Computed values

r2SCAN meta-GGA gives Ga4ZnAu3La2 (space group No. 115) a bulk modulus K of 97 GPa. r2SCAN with HSE06 band edges gives a N self-interstitial (N_i) in Ba3NF3 (space group No. 11) an E(+1/+2) - E_VBM of 0.34 eV, an E_CBM - E(+1/+2) of 1.93 eV, an E(0/+1) - E_VBM of 1.20 eV, an E_CBM - E(0/+1) of 1.08 eV, an E(-1/0) - E_VBM of 1.77 eV and an E_CBM - E(-1/0) of 0.50 eV. r2SCAN meta-GGA gives Al3CuSr (space group No. 107) a width of the photon-energy range with hyperbolic dispersion of 0.00 eV and an interband ε_2 averaged over 800–2500 nm of 24. r2SCAN meta-GGA predicts that MnFe5Ni6 (space group Cmmm) has a mean Bader effective charge Q_B of Mn of 0.57 e, a mean Bader effective charge Q_B of Fe of 0.32 e and a mean Bader effective charge Q_B of Ni of -0.36 e. HSE06 hybrid DFT gives Fe2SbCl8 (space group No. 12) a computed smallest valence-to-conduction band separation at the same k-point of 0.45 eV and a computed E_gap with SO coupling of 0.40 eV. r2SCAN+rVV10 predicts that amorphous aluminum hafnium niobium oxide (Al0.39Hf0.37Nb0.24O1.925) (remark: a learned potential made the glass) has an amorphous limit of thermal conductivity (Cahill–Pohl) at 300 K of 1.1 W/m-K, a high-T Cahill-Watson-Pohl minimum thermal conductivity of 1.2 W/m-K, a compressional wave velocity of 5.61 km/s and a transverse sound velocity of 3.03 km/s. r2SCAN meta-GGA predicts that HfRh2Si2 (space group I4/mmm) has an elastic modulus c11 of 322 GPa, an elastic modulus c12 of 157 GPa, an elastic modulus c13 of 140 GPa, an elastic modulus c33 of 371 GPa, an elastic modulus c44 of 84.3 GPa and an elastic modulus c66 of 146 GPa. r2SCAN meta-GGA gives InKP2O7 (space group No. 14) a root-mean-square displacement of potassium atoms along a at 298 K of 0.148 Å, a u_rms(K) along b at 298 K of 0.173 Å, an rms thermal displacement of K atoms parallel to c at 298 K of 0.139 Å, a root-mean-square displacement of indium atoms along a at 298 K of 0.080 Å, a u_rms(In) along b at 298 K of 0.071 Å and an rms thermal displacement of In atoms parallel to c at 298 K of 0.086 Å. WC predicts that Ba2PbTiO6 (space group Fm-3m) has an electron effective mass of 0.38 m_0. r2SCAN+rVV10 with HSE06 band edges predicts that Fm-3m LaSe(100) on Pnma Mg2SiO4(100) (remark: this method failed a lab check: a barrier's change between two metals on one substrate) has a Schottky barrier to the conduction band of 1.91 eV and a Schottky barrier to the valence band of 4.87 eV. r2SCAN+U shifted to the HSE06 gap gives TaFeO4 (space group No. 13) a n_∞ of 2.24, a high-frequency dielectric constant of 5.03, a refractive index at a wavelength of 589 nm of 2.33, a Δn (long-wavelength limit) of 0.092, a Δn at 589 nm of 0.110 and an Abbe number of 19. r2SCAN+rVV10 predicts that Pd3P2Se6S2 (space group No. 164) has an exfoliation energy per unit area of 24.6 meV Å⁻², an E_exf per atom of 84 meV atom⁻¹, a monolayer ionization potential of 6.37 eV and a χ (monolayer) of 4.77 eV. r2SCAN+rVV10 predicts that a sheet of ZrIn2I6 (space group No. 148) (layer count 3) has a cleavage energy E_cl of 0.22 J/m2. r2SCAN meta-GGA predicts that Pt12Pd3Mn (space group No. 123) has a formation enthalpy of -0.16 eV/atom. r2SCAN meta-GGA gives KTcS2O8 (space group No. 148) a Tc atomic magnetic moment μ(Tc) of 1.23 Bohr magnetons. r2SCAN+rVV10 gives Bi2ScSr (space group No. 166) a Sc NQCC (absolute value) of 1.06 MHz, a highest Sc NQR frequency of 0.228 MHz, a V_zz at the Bi nucleus of 1.16 ×10²¹ V/m², a (V_xx − V_yy)/V_zz at the Bi site of 0.00, a Bi NQCC (absolute value) of 11.8 MHz and a highest Bi NQR frequency of 1.97 MHz. HSE06 hybrid DFT predicts that Cu4Pd4La3 (space group No. 71) (+0.5% [100] uniaxial strain) has a D(E) averaged from about 0.4 eV below to about 0.4 eV above E_F of 0.360 states/eV per atom, a strain-induced change in total energy of 0.116 meV atom⁻¹ and a uniaxial stress (tension positive) of 0.422 GPa. r2SCAN meta-GGA gives Y4O4S3 (space group No. 38) (evaluated at temperature T = 300 K) a median MFP of heat-carrying phonons of 21 nm, a median phonon group velocity (heat-carrying modes) of 3.1 km/s and a thermal-conductivity-weighted median phonon lifetime of 7.0 ps. HSE06 with spin–orbit coupling predicts that the AlAs/MgSe0.5S0.5 heterojunction (substrate: Ge(110)) (remark: this method failed a lab check: barrier for electrons) has an E_c(MgSe0.5S0.5) - E_c(AlAs) of 0.141 eV. r2SCAN with spin–orbit coupling gives holes in Sn3SrSe4 (space group No. 6) (remark: The undoped crystal's own electrons and holes change the coefficient by 10 μV/K or more up to 10¹⁸ per cm³ at 900 K, and the second set's often at heavier doping and lower temperature too. Those values hang on the gap, and on giving electrons and holes the same relaxation time. r2SCAN usually makes a gap too narrow. HSE06 gives these bands a gap of 0.83 eV) a Seebeck coefficient at 300 K and a carrier concentration of 1e+18 cm⁻³ of 381 uV/K, a Seebeck coefficient at 300 K and a carrier concentration of 1e+19 cm⁻³ of 193 uV/K, a Seebeck coefficient at 300 K and a carrier concentration of 1e+20 cm⁻³ of 51 uV/K and a Seebeck coefficient at 300 K and a carrier concentration of 1e+21 cm⁻³ of 34 uV/K. WC predicts that the (101) surface of Ta2Al (space group I4/mcm) (5.9 Å film) has an E_vac − E_F of 3.98 eV. r2SCAN meta-GGA predicts that Y4Ga2O9 (space group P21/c) has a vibrational free energy F_vib at T = 50 K of 63 meV atom⁻¹, a vibrational free energy F_vib at T = 100 K of 61 meV atom⁻¹, a vibrational free energy F_vib at T = 200 K of 52 meV atom⁻¹, a vibrational free energy F_vib at T = 298 K of 35 meV atom⁻¹, a vibrational free energy F_vib at T = 600 K of -55 meV atom⁻¹ and a vibrational free energy F_vib at T = 1000 K of -229 meV atom⁻¹. r2SCAN+rVV10 gives Fm-3m Cu(110) on P42/ncm AuI(001), fit 2 a shortest interatomic distance across the interface of 2.65 Å and an interface dipole (ID) of 0.332 eV. AM05 gives Pd4W3V5 (space group No. 107) (ordered, space group I4mm, 67% unlike pairs) (remark: doubtful: it includes the strain energy of another functional's geometry) a formation enthalpy of -0.09 eV/atom. r2SCAN+rVV10 gives PaCeSe4 (space group No. 123) a Fermi-level density of states g(E_F) in the presence of SOC of 0.62 per eV per atom. r2SCAN meta-GGA predicts that Co3Ni (space group Pmmn) has a Co 3d projected DOS at the Fermi level (states/eV per Co atom) of 0.46 and a Ni 3d projected DOS at the Fermi level (states/eV per Ni atom) of 0.43. r2SCAN meta-GGA gives In3Cu8Mg (space group No. 156) a shear elastic modulus of 46.2 GPa, an elastic modulus of 122 GPa, a Poisson's ratio (μ) of 0.32, a mass per unit volume of 8.43 g cm⁻³, a bulk modulus B of 116 GPa and a universal anisotropy index (5G_V/G_R + K_V/K_R − 6) of 0.03. HSE06 hybrid DFT predicts that WLi2O4 (space group No. 227) has a computed smallest valence-to-conduction band separation at the same k-point of 6.50 eV, a computed E_gap with SO coupling of 6.46 eV, a mass per unit volume of 5.72 g cm⁻³ and an E_compound − E_competing phases of 51 meV atom⁻¹. In the lab, WLi2O4 (R-3) shows an optical gap of 4.1 eV (direct-transition Tauc fit, Kubelka-Munk Tauc plot). r2SCAN+rVV10 predicts that MgCd3S4 (space group P-43m) has a cell volume per atom of 24.4 Å³ per atom. r2SCAN meta-GGA predicts that ordered Hf0.75Ti0.25N (space group No. 166) has a highest lattice vibrational frequency of 548 cm-1, a mean phonon frequency of 331 cm-1, an equivalent Debye temperature for the first phonon frequency moment of 636 K, a largest gap in the phonon spectrum of 218 cm-1, a zero-point vibrational energy (ZPVE) of 61.6 meV atom⁻¹ and a specific isochoric heat capacity c_v at T = 298 K of 0.245 kJ/(kg K). HSE06 hybrid DFT gives Al4NAs2Bi (space group No. 82) a computed band gap of 0.30 eV. r2SCAN meta-GGA gives ZrNi2Si (space group No. 194) an unscreened intraband plasma energy of 3.50 eV, a smallest principal Drude plasma energy ħω_p of 2.02 eV, a lowest volume plasmon energy E_p of 16.53 eV, a total solar absorptance of an opaque surface of 50 %, a light transmittance τ_v of a 10 nm layer of 26 % and a width of the photon-energy range with hyperbolic dispersion of 0.13 eV.